compound; symmetry; method; result
lonsdaleite (carbon); -; PET-OMAD-S+D3(BJ) (machine-learned potential); "unit-cell volume 22.36 Å³; number of atoms in the cell 4"
cesium monoantimonide; Cmcm, #63; HSE06+D3; unit-cell volume (8 atoms) 342.9 Å³
Sb2BiPTe2Se4; Cm, #8; PET-MAD-S 1.6+D3(BJ) (machine-learned potential); "unit-cell volume 575.0 Å³; number of formula units Z 2; volume per atom 28.75 Å³"
Al2InGa3N6; P31m, #157; PET-OMat-S (machine-learned potential); unit-cell volume (Z = 1) 143.6 Å³
Fr2NaEuI6; Fm-3m, #225; r2SCAN+rVV10; "unit-cell volume 1834 Å³; number of atoms in the cell 40"
ordered Mg0.5Zn0.5S; P-4m2, #115; DFT (PBE); "unit-cell volume 86.46 Å³; number of atoms in the cell 4"
Fe2HfAl; Fm-3m, #225; r2SCAN meta-GGA; "unit-cell volume 229.3 Å³; number of formula units Z 4"
CsCdCo2Cl8; P-1; r2SCAN+U+rVV10; unit-cell volume (12 atoms) 313.6 Å³